Computed values

compound  space group  method  real permittivity ε′ at 633 nm  absorptive part ε2 of the complex permittivity for 633 nm light
Co1 Ga2 Nb6  P6̄2m  DFT (r2SCAN)  2.3  27
La4 S3 Sn1  I4/mmm  r2SCAN+rVV10  2.3  7.8
Rh12 Sc1 Ti3  P4/mmm  DFT (r2SCAN)  -6.7  38
Y2Au4Zn3Al  P-4m2  DFT (r2SCAN)  -11  9.5
Ir1 Sr2 Zn2  C2/m  DFT (r2SCAN)  -0.85  13
Fe1 Pd2 Zn1  P4/mmm  DFT (r2SCAN)  -4.2  17
V3Mo3B4  Amm2  DFT (r2SCAN)  1.1  29
Cu5 In2 Ni1  P4/mmm  DFT (r2SCAN)  -13  11